Q: What does r2SCAN give for Sc6N5 [C2/m, #12]?
A: The r2SCAN product λ⟨ω²⟩ of EPC constant and mean square phonon frequency is 467 meV² and the logarithmic moment ω_log of the Eliashberg spectral function at the r2SCAN level is 45.8 meV.